| Formula | Symmetry | Theory | Result |
|---|---|---|---|
| Rh3Sn | I4/mmm, No. 139 | r2SCAN | nearest neighbours (Rh–Rh) 2.75 Å; nearest neighbours (Rh–Sn) 2.75 Å |
| CaHg2TeO6 | R-3, No. 148 | r2SCAN | nearest neighbours (Te–O) 1.94 Å; nearest neighbours (Hg–O) 2.21 Å; nearest neighbours (Ca–O) 2.32 Å |
| NdIrIn2 | Cmcm, No. 63 | r2SCAN | nearest neighbours (Ir–In) 2.78 Å; nearest neighbours (Nd–Ir) 2.99 Å |
| YGa4Al | Pmma | r2SCAN | nearest neighbours (Ga–Al) 2.70 Å; nearest neighbours (Ga–Ga) 2.73 Å; nearest neighbours (Y–Ga) 2.96 Å |
| Ca3PuHf2N6 | C2/m, No. 12 | r2SCAN | nearest neighbours (Hf–N) 2.22 Å; nearest neighbours (Pu–N) 2.33 Å; nearest neighbours (Ca–N) 2.41 Å |
| CrF4 | C2/c | r2SCAN+U+rVV10 | nearest neighbours (Cr–F) 1.70 Å |
| Sc2Co3Ru | R-3m, No. 166 | r2SCAN | nearest neighbours (Co–Co) 2.47 Å; nearest neighbours (Co–Ru) 2.50 Å; nearest neighbours (Sc–Ru) 2.90 Å |
| ZrCoRuGa | F-43m, No. 216 | r2SCAN | nearest neighbours (Co–Ga) 2.66 Å; nearest neighbours (Zr–Co) 2.66 Å; nearest neighbours (Zr–Ru) 2.66 Å |